DFT results

GW (G0W0@r2SCAN) run on InAlTe3 (space group Cc) finished: computed Eg (direct) = 2.13 eV, Z factor at the valence band edge = 0.76, quasiparticle weight at the conduction band minimum = 0.78, computed band gap with SOC = 1.77 eV, computed SOC-corrected minimum direct gap = 1.98 eV
r2SCAN+rVV10 run on C2/m TaSb2(10-1) on P21/m Ta2Se3(10-1) finished: interfacial work of separation = 0.39 J/m2, shortest nearest-neighbour distance across the interface = 3.24 Å, contact potential difference = 0.28 eV
DFT-r2SCAN run on Zr₂Ge (space group #62) finished: electronic DOS at the Fermi energy = 0.69 per eV per atom
DFT-r2SCAN run on Sc₈RhGa₃ (space group #186) finished: mean Bader effective charge QB of Sc = 1.34 e, mean Bader effective charge QB of Rh = -3.40 e, mean Bader effective charge QB of Ga = -2.43 e
r2SCAN+rVV10 run on In₂PdAu₃Sn₃ (space group #156) finished: average volume per atom = 22.8 Å^3/atom
r2SCAN, at 300 K with vibrations run on Ruddlesden–Popper Ba₃Zr₂O₇ finished: V(300 K) from r2SCAN with phonon contributions = 16.26 Å^3/atom
DFT-r2SCAN run on AlAs(110)–ReB₂ interface finished: interface energy E_int = 2.80 J/m2
r2SCAN with HSE06 band edges run on Cu4SnP10 (space group R3m), Cu vacancy, site 9b at 0.16 0.84 0.21 finished: (-/0) level relative to the valence band maximum = 0.02 eV, (-/0) level's depth below the conduction band minimum = 1.02 eV
DFT-HSE06 run on NaO₂Cl (space group #15) finished: lowest zone-center optical phonon frequency (negative if imaginary) = 72.74 cm-1
revPBE run on BaV₆O₁₁ (space group #194) finished: second-order elastic constant C33 = 243 GPa, second-order elastic constant C44 = 82.9 GPa, second-order elastic constant C66 = 89.1 GPa
r2SCAN+rVV10+SOC run on ScCuSe₂ (space group #156), Sb at the Se position (3-fold site), 1 in every 18 substituted finished: computed largest energy gap near the Fermi level = 0.526 eV, computed HOMO-LUMO gap = 0.000 eV
DFT-r2SCAN run on V₅AlC₂ (space group #187) finished: formation energy per atom = -0.45 eV per atom
DFT-r2SCAN run on Sr₂MgIn (space group #123) finished: imaginary dielectric function ε2 (interband only) at 3 eV = 5.3, imaginary dielectric function ε2 (interband only) at 5 eV = 2.2
r2SCAN+rVV10 run on CeAgSb₂ (space group #129) finished: imaginary dielectric function ε2 (interband only) at 3 eV = 14, imaginary dielectric function ε2 (interband only) at 5 eV = 8.1
DFT-r2SCAN run on Sr₆Ga₂Bi (space group #71) finished: Drude plasma frequency = 1.58 eV, Fermi-surface rms average of vF = 2.95 ×10⁵ m/s, electrical resistivity times electron MFP = 67.1 ×10⁻¹⁶ Ω m², minimum plasma frequency = 1.18 eV, plasma frequency along the direction where it is highest = 2.16 eV, electrical resistivity times electron mean free path (ρ·λ) for transport along the best axis = 43.1 ×10⁻¹⁶ Ω m²
mBEEF run on Sc₅Sn₃ (space group #193) finished: D(E) averaged from about 0.4 eV below to about 0.4 eV above EF = 0.679 states/eV per atom
r2SCAN+rVV10 with HSE06 band edges run on Os(0001) on ZrSiO4(101) (zircon structure) finished: n-type SBH = 3.30 eV
DFT-PBEsol run on K₂SnH₆ (space group #164) finished: lowest zone-center optical phonon frequency (negative if imaginary) = 101.6 cm-1
r2SCAN+rVV10 run on Fm-3m Ag(111) on I41/amd YPO4(110) finished: shortest nearest-neighbour distance across the interface = 2.41 Å, interfacial dipole energy = 0.140 eV
DFT-r2SCAN run on YMgRhSi₂ (space group #12) finished: Vzz at the Y nucleus = 3.43 ×10²¹ V/m², electric field gradient asymmetry η at the yttrium nucleus = 0.75, Vzz at the Mg nucleus = -1.09 ×10²¹ V/m², electric field gradient asymmetry η at the magnesium nucleus = 0.18, Mg quadrupolar coupling magnitude = 5.22 MHz, frequency of the uppermost Mg NQR line = 1.56 MHz
DFT-HSE06 run on tungsten (space group #223), uniaxially strained by +1% along [110], zero transverse strain finished: lowest zone-center optical phonon frequency (negative if imaginary) = 97.00 cm-1
DFT-r2SCAN run on AgIn₅S₈ (space group #216) finished: avg. on-site spring constant k of Ag = 57 N/m, avg. on-site spring constant k of In = 123 N/m, avg. on-site spring constant k of S = 120 N/m
PET-MAD-S 1.6 (machine-learned potential) run on Cd₄Zn₂Se₅Te (space group #156) finished: G_VRH = 17.64 GPa, VRH-averaged elastic modulus E = 47.21 GPa, second-order elastic constant C11 = 70.40 GPa, second-order elastic constant C12 = 36.29 GPa, second-order elastic constant C13 = 33.43 GPa, second-order elastic constant C33 = 91.58 GPa
r2SCAN+rVV10 with HSE06 band edges run on FeRh(110) deposited on NbFeSb(110) (remark: this method failed a lab check: a barrier's change between two metals on one substrate) finished: n-type SBH = 0.375 eV, p-type SBH = 0.881 eV
DFT-r2SCAN run on Y₆C₂PTe₃ (space group #12) finished: average volume per atom = 23.6 Å^3/atom
r2SCAN+U run on CoVO4 (space group P43) finished: computed E_gap = 1.47 eV
DFT-r2SCAN run on V₆SiC₃ (space group #11) finished: computed E_gap = 0.00 eV
DFT-r2SCAN run on H-neodymium orthoborate finished: wavenumber of the highest-lying longitudinal polar phonon = 1449 cm-1
DFT-r2SCAN run on Li₄C₄Bi (space group #156) finished: net spin moment = 0.00 μB per atom
DFT-r2SCAN run on YIr₂Al₅ (space group #71) finished: 4d-projected local density of states at the Fermi level per eV per yttrium atom = 0.48, 5d-projected local density of states at the Fermi level per eV per iridium atom = 0.44, 3p-projected local density of states at the Fermi level per eV per aluminum atom = 0.33
DFT-r2SCAN run on (0001) YScMg₂Ag₄ surface (space group #166), outermost layer Y, subsurface Ag finished: workfunction = 2.64 eV
r2SCAN+U run on DyCu3Mn4O12 (space group Im-3) finished: formation energy per atom = -1.87 eV per atom